Computed values

crystal & space group & method & remark & result \\
\hline
Pt$_{2}$Co$_{2}$Pd$_{4}$Fe & No. 12 & optB86b-vdW & another spin order may be lower & magnetic moment 8.67 μB per formula unit \\
CuPt$_{2}$Co$_{3}$ & No. 12 & r2SCAN & another spin order may be lower & magnetic moment 6.31 μB per formula unit \\
Sn$_{4}$Sc$_{3}$B & No. 119 & r2SCAN & - & net magnetic moment 0.00 μB/formula unit \\
SnPb$_{6}$As$_{7}$ & No. 148 & r2SCAN & - & net magnetic moment 0.00 μB/formula unit \\
four-layer hexagonal RuBaO$_{3}$ & - & r2SCAN & - & net magnetic moment per formula unit 0.00 μB \\
ReWNb$_{2}$Se$_{8}$ & No. 25 & r2SCAN & another spin order may be lower & magnetic moment 1.69 μB/formula unit \\
NpCl$_{4}$ & No. 141 & r2SCAN+rVV10 & - & magnetic moment 3.0 μB/formula unit \\
Pb$_{2}$C$_{2}$O$_{4}$Cl$_{2}$ & No. 12 & r2SCAN+rVV10 & - & magnetic moment 0.00 μB per formula unit \\